monoclinic AgCoLa₂ [P2₁/m]; DFT-r2SCAN; unit cell volume (8 atoms): 202.9 Å³
rhombohedral Zn₂AuPd₄Hf [R-3m]; SevenNet-l3i5 (machine-learned potential); conventional cell volume (hexagonal axes, 24 atoms): 387.1 Å³
NaCl-type LiH; DFT-PBE; cell volume: 64.34 Å³; number of atoms in the cell: 8
AlB2-type YB₂; DFT-r2SCAN; volume of the conventional unit cell: 36.45 Å³; number of formula units Z: 1
cubic CoP₂ [Pa-3]; SCAN; unit cell volume (Z = 4): 156.6 Å³
triclinic K₂GeVF₆ [P-1]; r²SCAN+U; unit cell volume (Z = 1): 152.3 Å³
tetragonal SnNiRu₂Si₂ [P4/mmm]; SevenNet-l3i5 (machine-learned potential) (remark: doubtful: it relaxed to a cell whose proportions differ from the given one's by over 8%); conventional cell volume: 86.14 Å³; number of formula units Z: 1
Rh2O3(II)-type Al₂O₃; SevenNet-0 (machine-learned potential); volume of the conventional unit cell: 171.4 Å³; number of atoms in the cell: 20; volume per atom: 8.570 Å³
tetragonal CoRh₂Ge [I4/mmm]; DFT (LDA); unit cell volume: 99.99 Å³; number of formula units Z: 2
hexagonal SnRu₃Hf₃As₂ [P-62m]; DFT-r2SCAN; unit cell volume: 153.0 Å³; number of atoms in the cell: 9; volume per atom: 17.00 Å³
monoclinic Zn₂Hg₂CdS₅ [Cm]; DFT-r2SCAN; cell volume V: 462.6 Å³; number of formula units Z: 2
monoclinic TaCd₂N₃ [C2/m]; DFT-HSE06; volume of the conventional unit cell: 300.2 Å³; number of formula units Z: 4; volume per atom: 12.51 Å³